cotunnite-type barium dibromide; BLYP; volume of the unit cell (12 atoms): 463.2 Å³; volume per atom: 38.60 Å³
Hg3S2Se (space group #160); PET-OMat-S (machine-learned potential); cell volume V (hexagonal axes): 508.4 Å³; number of atoms in the cell: 18
MoRh2 (space group I4/mmm); HSE06 hybrid DFT; unit-cell volume: 84.35 Å³; number of formula units Z: 2
CaCu2Pt3 (space group #65); PET-OMAD-S (machine-learned potential); unit cell volume: 196.2 Å³; number of atoms in the cell: 12; volume per atom: 16.35 Å³
La2Ag2AlInGa4 (space group #25); HSE06 hybrid DFT; cell volume: 215.9 Å³; number of formula units Z: 1
PtAgCu3 (space group #8); r2SCAN+rVV10; unit cell volume: 134.0 Å³; number of formula units Z: 2
In2BSb3 (space group #119); DFT (PBEsol); volume of the unit cell (Z = 2): 340.2 Å³
Cu2ZnMnIn2O6 (space group #6); r2SCAN+U; unit-cell volume (Z = 1): 161.0 Å³